- Mn2Ba3O8 in R-3m: r2SCAN+U unit cell volume (hexagonal axes, Z = 3) 607.2 Å³, volume per atom 15.57 Å³
- GeO2 in P6322: r2SCAN unit-cell volume (Z = 4) 210.2 Å³
- Pt2La4SiGe5 in Fmm2: HSE06 unit cell volume 1099 Å³, number of formula units Z 4, volume per atom 22.90 Å³
- Ag4TeSe3S2 in Cm: PET-OMat-S (machine-learned potential) volume of the conventional unit cell 501.0 Å³, number of formula units Z 2, volume per atom 25.05 Å³